DFT results

Ba2PdAl (space group R3m); optB86b-vdW; cell volume V (hexagonal axes): 445.9 Å³; number of formula units Z: 3
thulium silver sulfide TmAgS2 (space group #62); r²SCAN; cell volume V: 351.2 Å³; number of formula units Z: 4
vanadium tungsten molybdenum silicide VWMo2Si8 (space group #119); PBE; cell volume V (Z = 2): 323.5 Å³
yttrium tin nitride Y3Sn6N11 (space group #100); PBE; cell volume V (Z = 2): 712.7 Å³
Sc-Cu-Ru compound Sc4Cu3Ru (space group #229); PBEsol; cell volume V (Z = 2): 261.7 Å³; volume per atom: 16.36 Å³
Cd3P2 (cadmium phosphide) (space group #206); r²SCAN; cell volume V: 1897 Å³; number of atoms in the cell: 80
zirconium tungsten nitride ZrW5N6 (space group #164); r²SCAN; cell volume V: 126.0 Å³; number of formula units Z: 1
BeAl6O10 (beryllium hexaaluminate) (space group #14); AM05; cell volume V (136 atoms): 1190 Å³
lithium palladium gallium fluoride LiPdGaF6 (space group #163); PBE; cell volume V: 215.6 Å³; number of atoms in the cell: 18
potassium silver scandium chloride KAgScCl6 (space group #5); r2SCAN+rVV10; cell volume V (Z = 2): 499.7 Å³
CoNi (space group P-6m2); MEAM (force field); cell volume V: 22.03 Å³; number of formula units Z: 1
KAgSe (space group P4/nmm); HSE06; cell volume V (6 atoms): 158.8 Å³
cesium uranium fluoride Cs2UF6 (space group #164); r2SCAN+U; cell volume V (Z = 1): 189.4 Å³
calcium lutetium gold phosphide Ca2LuAu7P3 (space group #119); r²SCAN; cell volume V: 515.0 Å³; number of atoms in the cell: 26
AuCuGa2Te4 (space group I-42m); HISS; cell volume V: 452.7 Å³; number of formula units Z: 2
Nb5Si3 (pentaniobium trisilicide) (space group #140); HSE06; cell volume V (32 atoms): 509.0 Å³
potassium barium antimonide KBaSb (space group #216); PET-MAD-S 1.6 (machine-learned potential); cell volume V: 558.0 Å³; number of formula units Z: 4
B2 RhGa; r2SCAN-L; cell volume V: 27.68 Å³; number of formula units Z: 1
Cr2RuRh (space group Pmmn); r²SCAN; cell volume V (8 atoms): 106.8 Å³
Li-Pt-In-Pb compound LiPtInPb (space group #216); PBE; cell volume V (Z = 4): 324.4 Å³; volume per atom: 20.28 Å³
calcium cobalt oxide CaCo2O4 (space group #15); PBE (remark: not the ground state); cell volume V: 311.1 Å³; number of formula units Z: 4; volume per atom: 11.11 Å³
zinc aluminum tin nitride ZnAl2SnN4 (space group #82); PET-OMAD-S (machine-learned potential); cell volume V (16 atoms): 189.4 Å³
InGaPAs (space group #156); LDA; cell volume V: 93.38 Å³; number of formula units Z: 1; volume per atom: 23.35 Å³
molybdenum tungsten nickel silicide MoWNi4Si6 (space group #6); PET-OMat-S (machine-learned potential); cell volume V: 156.3 Å³; number of formula units Z: 1